Computed values

[r2SCAN meta-GGA] MgScAlO4 [R3m, rhombohedral]: formation energy = -3.43 eV/atom
[r2SCAN meta-GGA] Ti2PdCu [Pmmm]: largest spin moment within a sphere = 0.66 μB
[HSE06 hybrid DFT] BaZnOTe [Cmcm, orthorhombic]: calculated band gap = 2.40 eV
[r2SCAN meta-GGA] SrRhGa11 [C2/m, monoclinic]: resistivity times mean free path along worst axis = 20.3 ×10⁻¹⁶ Ω m²
[r2SCAN meta-GGA] TiOsSi [Ima2, orthorhombic]: plasma frequency = 1.92 eV, rms Fermi velocity = 2.64 ×10⁵ m/s, resistivity times mean free path = 38.8 ×10⁻¹⁶ Ω m², lowest plasma frequency = 1.34 eV, highest plasma frequency = 2.59 eV, resistivity times mean free path along best axis = 22.9 ×10⁻¹⁶ Ω m²
[DFT (PBEsol)] KRuTeO6 [P312], (11-20) surface, 5.2 Å film (remark: not the ground state): largest spin moment on one atom = 0.403 μB
[r2SCAN+U] La2FeGeO6 [P-1]: vibrational free energy (50 K) = 58 meV/atom, vibrational free energy (100 K) = 56 meV/atom, vibrational free energy (200 K) = 45 meV/atom, vibrational free energy (298 K) = 26 meV/atom, vibrational free energy (600 K) = -70 meV/atom, vibrational free energy (1000 K) = -253 meV/atom
[r2SCAN+rVV10] K2LiPaTe4 [P2/m, monoclinic]: electron effective mass = 11.00 m_e
[AM05] Al2LaSi2 [P4/mmm, tetragonal]: formation energy = -0.45 eV/atom
[r2SCAN+rVV10] Cd3In2Se6 [R3, rhombohedral]: energy above hull = 21 meV/atom, cohesive energy = 3.01 eV/atom, density = 5.46 g/cm³
[r2SCAN meta-GGA] Ba4Tl3InSb4 [Cm, monoclinic]: lowest optical phonon at the zone centre (negative if imaginary) = 39.02 cm⁻¹
[r2SCAN shifted to the HSE06 gap] Rb3K(SeO3)2 [P-3m1, trigonal]: refractive index at 589 nm (across c) = 1.69, refractive index at 589 nm (along c) = 1.60
[r2SCAN meta-GGA] La6FeNi2 [P2_1/c, monoclinic]: field gradient Vzz (Fe) = -3.15 ×10²¹ V/m², field gradient's asymmetry (Fe) = 0.82, field gradient Vzz (Ni) = -5.16 ×10²¹ V/m², field gradient's asymmetry (Ni) = 0.56, quadrupole coupling size (Ni) = 20.2 MHz, highest NQR line (Ni) = 10.6 MHz
[r2SCAN+rVV10] tetragonal CoPt (001) covered by fcc Pt (100): work of separation = 5.93 J/m², shortest distance across = 2.61 Å, contact potential = 1.45 eV
[r2SCAN meta-GGA] Mg5PtIn [P4/mmm, tetragonal]: states at Fermi level with spin-orbit coupling = 0.33 per eV per atom
[r2SCAN meta-GGA] Y3Ag4Sn2Si2 [Immm, orthorhombic]: field gradient Vzz (Ag) = -4.57 ×10²¹ V/m², field gradient's asymmetry (Ag) = 0.08, field gradient Vzz (Sn) = 11.0 ×10²¹ V/m², field gradient's asymmetry (Sn) = 0.70, field gradient Vzz (Si) = 1.83 ×10²¹ V/m², field gradient's asymmetry (Si) = 0.08